We ran r²SCAN on Ga3Pd4La2Si (P-4m2) and found that its 11 component of the elastic stiffness tensor in Voigt notation is 167 GPa, its 12 component of the elastic stiffness tensor in Voigt notation is 61.9 GPa, its 13 component of the elastic stiffness tensor in Voigt notation is 102 GPa, its 33 component of the elastic stiffness tensor in Voigt notation is 141 GPa, its 44 component of the elastic stiffness tensor in Voigt notation is 34.1 GPa and its 66 component of the elastic stiffness tensor in Voigt notation is 7.2 GPa.
When MoCrTa2 (P4/mmm) is calculated with PBEsol (remark: without LO-TO splitting), the highest-frequency Γ mode without LO–TO splitting is 256 cm^-1.